- CaMg4Pb2Ge [Amm2, #38]: DFT (r2SCAN) total magnetic moment 0.00 μB per formula unit